Q: What does r²SCAN+rVV10 give for chalcopyrite InAlAs2 in I-42d?
A: The 300 K volume is 25.33 Å³/atom, the mass density at 300 K is 4.78 g cm⁻³, the static-lattice bulk modulus is 69 GPa, the bulk modulus of elasticity at 0 K is 68 GPa, the bulk modulus of elasticity at 300 K is 67 GPa and the constant-pressure heat capacity at 300 K is 91.6 J/(mol K).

Task: estimate the r²SCAN result for AlCuTeSe in No. 9.
Answer: 300 K volume 24.64 Å³/atom, mass density at 300 K 5.01 g cm⁻³, static-lattice bulk modulus 63 GPa, bulk modulus of elasticity at 0 K 62 GPa, bulk modulus of elasticity at 300 K 60 GPa and constant-pressure heat capacity at 300 K 94.0 J/(mol K)